orthorhombic ZnGa$_{4}$ON$_{4}$ (space group No. 44), temperature: 300 by Boltzmann equation in r2SCAN => average lattice thermal conductivity at room temperature (r2SCAN) 37.2 W/(m·K), lowest principal lattice thermal conductivity at room temperature from the phonon Boltzmann equation with r2SCAN force constants 21.65 W/(m·K), κ$_{L}$,max/κ$_{L}$,min at room temperature (r2SCAN, BTE) 2.15, average relative linewidth ⟨Γ/ω⟩ at room temperature from the r2SCAN phonon Boltzmann equation 0.67 %, proportion of κ$_{L}$ due to wave-like phonon tunnelling at room temperature (Boltzmann equation, r2SCAN) 0.41 %
monoclinic Cs$_{3}$Bi$_{2}$NbV$_{2}$O$_{12}$ (space group No. 9), temperature: 300 by Boltzmann equation in r2SCAN => average lattice thermal conductivity at room temperature (r2SCAN) 0.63 W/(m·K), lowest principal lattice thermal conductivity at room temperature from the phonon Boltzmann equation with r2SCAN force constants 0.52 W/(m·K), κ$_{L}$,max/κ$_{L}$,min at room temperature (r2SCAN, BTE) 1.52, average relative linewidth ⟨Γ/ω⟩ at room temperature from the r2SCAN phonon Boltzmann equation 5.04 %, proportion of κ$_{L}$ due to wave-like phonon tunnelling at room temperature (Boltzmann equation, r2SCAN) 51.89 %